Computed values

[r2SCAN] BaCa2Zn2 [Cmmm]: energy of formation = -0.2 eV/atom
[vdW-DF-cx] LaCuSnS3 (lanthanum copper tin sulfide) [P21/m], +1% (001) biaxial strain: computed band gap = 1.3 eV
[r²SCAN+rVV10 with HSE06 band edges] Mg2TeS [P3m1], interstitial Te, in the growth that favours it most: formation energy with Fermi level at valence band top (charge +2) = 1.73 eV, formation energy with Fermi level at valence band top (charge +1) = 1.73 eV, formation energy with Fermi level at valence band top (charge 0) = 1.79 eV, formation energy with Fermi level at valence band top (charge -1) = 3.31 eV
[r2SCAN] Ti-Co-Rh-Pt compound TiCoRhPt [Pmmm]: log moment slope with log volume = 1.05, hydrostatic bulk modulus = 220 GPa
[r²SCAN+rVV10] La2TeS [R-3m]: electrons per atom (filled shells, La 5d) = 2.1, electrons per atom (filled shells, La 4f) = 0.2, band centre from the Fermi level (filled shells, La 4f) = -2.36 eV, electrons per atom (filled shells, Te 5s) = 1.6, band centre from the Fermi level (filled shells, Te 5s) = -12.03 eV, electrons per atom (filled shells, Te 5p) = 4.4
[r2SCAN] Nb4SiSb2 [I4/mcm]: states at the Fermi level per eV per atom of its element (Nb 4d) = 0.88, states at the Fermi level per eV per atom of its element (Si 3p) = 0.13, states at the Fermi level per eV per atom of its element (Sb 5s) = 0.026, states at the Fermi level per eV per atom of its element (Sb 5p) = 0.13
[DD-RSH-CAM] chalcopyrite cadmium germanium arsenide, hydrogen at an interstitial site: transition level above valence band (+1/0) = 0.59 eV, transition level below conduction band (+1/0) = 0.00 eV
[PBEsol] Sc-Zr-Cu-Ga compound ScZrCu2Ga2 [P-6m2]: volume = 16 Å³/atom
[r2SCAN] Ba2MgZn3In4 [P-4m2]: field gradient Vzz (Ba) = 4.50 ×10²¹ V/m², field gradient's asymmetry (Ba) = 0.33, quadrupole coupling size (Ba) = 25.7 MHz, highest NQR line (Ba) = 13.1 MHz, field gradient Vzz (Mg) = -0.73 ×10²¹ V/m², field gradient's asymmetry (Mg) = 0.00
[r2SCAN] La8Ga2Sb (lanthanum gallium antimonide) [C2/m]: electrons per atom (filled shells, La 5d) = 2.3, band centre from the Fermi level (filled shells, La 5d) = -1.30 eV, electrons per atom (filled shells, La 4f) = 0.1, band centre from the Fermi level (filled shells, La 4f) = -0.88 eV, electrons per atom (filled shells, Ga 4s) = 1.2, band centre from the Fermi level (filled shells, Ga 4s) = -5.90 eV
[r2SCAN] Mg2Pt5ZnSi2 [P4/mbm]: colour CIELAB (L*) = 80, colour CIELAB (a*) = -2, colour CIELAB (b*) = 3, colour CIELAB (C*) = 4
[r2SCAN] LiCu2P2 (lithium copper phosphide) [I4/mmm]: colour CIELAB (L*) = 61, colour CIELAB (a*) = -3, colour CIELAB (b*) = -15, colour CIELAB (C*) = 16
[r2SCAN] Sr3Pd20P6 (strontium palladium phosphide) [Fm-3m]: absorption of a small sphere in water (400 to 700 nm) = 22 μm²/μm³, absorption of a small sphere in water (700 to 1350 nm) = 6.7 μm²/μm³
[r2SCAN] Ca2RhPd [P4/mmm]: states at the Fermi level = 0.36 per eV per atom
[HSE06] Co-Rh-Pt compound CoRh3Pt2 [C2/m]: computed band gap = 0.0 eV
[r2SCAN] Y-Cu-In compound YCu4In [F-43m], (1 1 1) surface plane, outermost layer Y, subsurface Cu: work function = 2.9 eV
[r²SCAN+rVV10] bismuth monotelluride [P-3m1], neutral tellurium vacancy, Wyckoff position 2d (1/3, 2/3, 0.06), Te-rich conditions: defect formation energy = 1.8 eV
[r2SCAN] Ti3GeC2 MAX phase: density = 5.42 g/cm³, cohesive energy = 6.48 eV/atom, states at Fermi level = 0.325 per eV per atom; vs observed: density = 5.6 g/cm³ (312 MAX phase)
[r2SCAN] BaAgB3S6 [Cc]: elastic constant (C46) = 2.5 GPa
[r²SCAN+rVV10] P2/c ScNbO4 (010) on top of P21 HfZrO4 (001) [ferroelectric hafnia (100)]: work of separation = 2.81 J/m², shortest distance across = 2.13 Å, interface dipole = -0.56 eV
[HSE06] Cs2AmCl8 (cesium americium chloride) [C2/m]: computed band gap = 2.1 eV
[r²SCAN+rVV10] BaSr2Eu2Cl10 (barium strontium europium chloride) [I4/mmm]: computed least direct gap = 1.37 eV
[rev-vdW-DF2] PtSi2O4 [P21/c]: volume = 11 Å³/atom
[r2SCAN] LiCd2(SeO3)2(OH) [P21/c]: energy above hull = 0.0 meV/atom, cohesive energy = 3.66 eV/atom, density = 4.86 g/cm³
[MACE-MPA-0 (machine-learned potential)] Ti5Rh3 [P4/mmm]: elastic constant C44 = 72.83 GPa, Poisson's ratio (Hill average) = 0.350, longitudinal speed of sound in a polycrystal = 6.073 km/s, transverse speed of sound in a polycrystal = 2.918 km/s, elastic Debye temperature = 394.1 K
[r2SCAN] Nb3NiN (niobium nickel nitride) [Cmcm]: volume = 14 Å³/atom
[r²SCAN+rVV10 shifted to the HSE06 gap] C15H14N4O [P-1]: refractive index at 589 nm (at 46° from b) = 1.69, refractive index at 589 nm (at 32° from c) = 1.79, refractive index at 589 nm (at 43° from a) = 1.96
[r2SCAN] Zr5GeBi2 [Pbam]: quadrupole coupling size (Bi) = 116 MHz, highest NQR line (Bi) = 19.2 MHz
[MACE-MPA-0 (machine-learned potential)] Ru-Rh-Pd compound RuRh2Pd [R-3m] (remark: without LO-TO splitting): top optical phonon = 216 cm-1
[r²SCAN+U] Zn2FeAl3O8 (zinc iron aluminum oxide) [R-3m], (01-12) surface plane, outermost layer half a layer of Al2O4, subsurface Zn: filled surface states above valence top = 0.53 eV, tensile surface stress averaged over directions = 0.9 N/m
[r2SCAN] Ag-Ga-Sn compound AgGa3Sn [P21/m]: volume = 21 Å³/atom
[r2SCAN] Pt3In0.25Zr0.75 [Pm-3m], substitutionally disordered alloy: energy of formation = -1.0 eV/atom